Computed values

monoclinic Gd2Cl5 (space group #11) | r²SCAN+rVV10 | other spins edge below the valence band top 3.48 eV | other spins edge above the conduction band bottom 0.52 eV
rhombohedral NpGaIn2Cl6 (space group #146) | r²SCAN+U | other spins edge below the valence band top 0.79 eV | other spins edge above the conduction band bottom 0.25 eV
rhombohedral ThCe3Cs3Te8 (space group #166) | r²SCAN+rVV10 | other spins edge below the valence band top 0.85 eV | other spins edge above the conduction band bottom 0.10 eV
triclinic TiRb3F6 (space group #2) | r²SCAN+U | other spins edge below the valence band top 4.62 eV | other spins edge above the conduction band bottom 0.56 eV
CaAl3(BO3)4 (space group R32) | r2SCAN | other spins edge below the valence band top 0.16 eV | other spins edge above the conduction band bottom 6.93 eV
K2AmF7 (space group C2/c) | r2SCAN | other spins edge below the valence band top 0.24 eV | other spins edge above the conduction band bottom 1.18 eV
orthorhombic PaHgCl4 (space group #74) | r²SCAN+rVV10 | other spins edge below the valence band top 0.43 eV | other spins edge above the conduction band bottom 0.49 eV
tetragonal WYBa2O6 (space group #84) | r²SCAN+U | other spins edge below the valence band top 2.34 eV | other spins edge above the conduction band bottom 0.43 eV